Formula  Symmetry  Functional  Remark  Result
orthorhombic InCdLi6  Amm2  r²SCAN  -  colour CIELAB (L*) 85; colour CIELAB (a*) 3; colour CIELAB (b*) 0.00; colour CIELAB (C*) 3
Co38Ni32B30 metallic glass  -  r²SCAN  a learned potential made the glass  harmonic heat capacity (100 K) 0.224 J/(g K); harmonic heat capacity (150 K) 0.326 J/(g K); harmonic heat capacity (200 K) 0.392 J/(g K); harmonic heat capacity (250 K) 0.436 J/(g K); harmonic heat capacity (300 K) 0.466 J/(g K); harmonic heat capacity (400 K) 0.502 J/(g K)
cubic CaF2(110) on top of cubic BaTe(100)  -  r2SCAN+rVV10  -  work of separation 0.396 J/m²; shortest distance across 2.66 Å; interface dipole -1.03 eV
Li(N2H4)2(BH4)  Pca21  r2SCAN+rVV10  -  quadrupole coupling size (B) 0.118 MHz; highest NQR line (B) 0.060 MHz
triclinic MoVCrO7  P-1  r2SCAN+U  -  net magnetic moment 0.0 μB per atom
tetragonal SnAg2MgS4  P-42m  SevenNet-l3i5 (machine-learned potential)  -  formation energy -0.5 eV per atom
BiOs2O6  C2/c  r²SCAN  -  calculated band gap with spin-orbit coupling 0.00 eV
orthorhombic BiLi3O4  Pmn2_1  r²SCAN  -  density 5.15 g/cm³; energy above competing phases 38 meV/atom; cohesive energy 3.93 eV/atom
LiBiSn2Se4  P2/m  r2SCAN+rVV10  -  wavelength (dip in reflectance) 490 nm; reflectance (dip in reflectance) 50 %
BaHfS3  Pnma  r2SCAN with spin–orbit coupling  -  undoped conductivity over relaxation time (a, 900 K) 0.0013 ×10¹⁸ per Ω m s; undoped conductivity over relaxation time (b, 900 K) 0.0017 ×10¹⁸ per Ω m s; undoped conductivity over relaxation time (c, 900 K) 0.0012 ×10¹⁸ per Ω m s
Mg2In3Ga2  P-1  r²SCAN  -  mean Bader charge (Mg) 1.50 e; mean Bader charge (In) -0.38 e; mean Bader charge (Ga) -0.93 e
HoPd2Si2  I4/mmm  r²SCAN  -  plasma frequency 5.63 eV; rms Fermi velocity 7.02 ×10⁵ m/s; resistivity times mean free path 11.1 ×10⁻¹⁶ Ω m²; lowest plasma frequency 4.79 eV; highest plasma frequency 7.00 eV; resistivity times mean free path along best axis 7.60 ×10⁻¹⁶ Ω m²
orthorhombic InMnF3  Ama2  r2SCAN+U  -  gap slope with pressure -143 meV/GPa; calculated gap slope with log volume 1.76 eV; calculated least direct gap slope with log volume 0.04 eV; log moment slope with log volume 0.01; hydrostatic bulk modulus 12.3 GPa
hexagonal ZrLa3Sb5  P6_3/mcm  r2SCAN+rVV10  -  quadrupole coupling size (Zr) 28.1 MHz; highest NQR line (Zr) 8.43 MHz
Rb2CdZnAs2  P-6m2  HSE06  -  calculated band gap 0.3 eV
tetragonal PdNiBaSb2  I-4m2  r²SCAN  -  permittivity at 633 nm (ε1) -1.6; permittivity at 633 nm (ε2) 11